First-principles data

tetragonal Ag2HgSiS4 in I-42m, No. 121, S_{Hg} center; r²SCAN with HSE06 band edges (remark: further charges may be stable); emission bandwidth at 300 K for hole capture by a center of charge -2: 0.27 eV
monoclinic Al2Si2O7 in C2/c, No. 15, Al_{Si} center; r²SCAN with HSE06 band edges; emission FWHM at 300 K for electron capture in charge state 0: 0.77 eV
M-type LuTaO4 in C2/c, Ti on Ta's site; r²SCAN with HSE06 band edges; emission FWHM at 300 K for electron capture in charge state 0: 0.67 eV
monoclinic zirconium oxide in P21/c, No. 14, N_{O} center, 4e site (0.05, 0.76, 0.02); r²SCAN with HSE06 band edges (remark: further charges may be stable); emission FWHM at 300 K for electron capture in charge state 0: 0.67 eV